Calculated properties

Ce-Ir compound CeIr₂ (Fd3̄m, no. 227) / BEEF-vdW / magnetic moment per formula unit 0.00 μB
Ta-Cr-Co compound Ta₂Cr₃Co (R3̄m, no. 166) / DFT (r2SCAN) (remark: doubtful) / net magnetic moment 2.89 μB/formula unit
cesium lutetium molybdenum oxide (CsLuMo₂O₈) (Pccm, no. 49) / DFT (r2SCAN) / magnetic moment 0.00 μB per formula unit
gold gallium antimonide (Au₂Ga₂Sb) (P6₃/mmc, no. 194) / DFT (r2SCAN) / total spin moment 0.00 μB per formula unit
RhCdTeO₆ (P3̄1c, no. 163) / DFT (r2SCAN) / magnetic moment 1.00 μB/formula unit
gallium titanium nitride (GaTiN) (Cmce, no. 64) / DFT (r2SCAN) / magnetic moment per formula unit 0.00 μB
CuAl2-type iron digermanide / DFT (r2SCAN) / total magnetic moment per formula unit 0.00 μB
ScOF (Cmcm) / r2SCAN+D4 / total spin moment 0.00 μB/formula unit
Li2Sn2Te3 (R-3m) / r2SCAN+rVV10 / total spin moment 0.00 μB per formula unit
Cs4KLiGa2F12 (R-3m) / DFT (r2SCAN) / magnetic moment per formula unit 0.00 μB
Ce-In compound CeIn₃ (Pm3̄m, no. 221) / r2SCANh (remark: in its own antiferromagnetic order) / net magnetic moment 0.00 μB per formula unit
iron copper palladium telluride (Fe₂CuPdTe₈) (C2/m, no. 12) / DFT (PBEsol) (remark: another spin order may be lower) / net magnetic moment 1.11 μB per formula unit